{"formula": "Ag2AlGaO4", "sg": "P-3m1", "case": "1 + 1 superlattice", "xc": "r2SCAN", "mean κ_lat (T = 300 K) [W/mK]": 28.09, "phonon thermal conductivity perpendicular to the c-axis at 300 K [W/mK]": 29.41, "phonon thermal conductivity along the c-axis at 300 K [W/mK]": 25.46, "average lattice thermal conductivity of the isotopically pure crystal at 300 K [W/mK]": 28.55}